DFT results

According to r²SCAN+D4, ZrNbTe (P4/nmm) has a volume of the unit cell of 142.0 Å³, a number of atoms in the cell of 6 and a volume per atom of 23.67 Å³.

At the DFT-LDA level, cubic Sr3FeO (Pm-3m, cubic) shows a unit cell volume (Z = 1) of 122.1 Å³.

According to r²SCAN+rVV10, rhombohedral InCrTe3 (R3c, rhombohedral) has a unit-cell volume (hexagonal axes) of 852.0 Å³ and a number of atoms in the cell of 30.

According to vdW-DF-C09, RuPdP (F-43m) has a cell volume V of 172.0 Å³, a number of atoms in the cell of 12 and a volume per atom of 14.34 Å³.

According to GGA-PBEsol, Y2Re4GaGeC2 (Amm2) has a volume of the conventional unit cell (Z = 2) of 316.4 Å³ and a volume per atom of 15.82 Å³.

According to r²SCAN+U, cubic Sr2BiFeO6 (Fm-3m, cubic) has a cell volume V (40 atoms) of 533.2 Å³.

At the GGA-PBE level, tetragonal LiCuCl2 (P4/mmm, tetragonal) shows a unit-cell volume (Z = 1) of 67.73 Å³.

According to GGA-PBEsol, trigonal InAlNSb (P3m1, trigonal) has a cell volume (4 atoms) of 85.14 Å³.

According to r²SCAN+rVV10, monoclinic AgCdInPo3 (Cm, monoclinic) has a volume of the unit cell of 444.6 Å³ and a number of formula units Z of 2.

According to r²SCAN+U, CaFe2F10 (Pc) has a unit cell volume of 374.9 Å³ and a number of atoms in the cell of 26.

At the HSE06+D3(BJ) level, monoclinic Re3S5Te (Cm, monoclinic) shows a unit cell volume (18 atoms) of 313.9 Å³.

At the r2SCAN meta-GGA level, monoclinic KNaRe2O8 (C2/m, monoclinic) shows a unit-cell volume of 397.2 Å³, a number of formula units Z of 2 and a volume per atom of 16.55 Å³.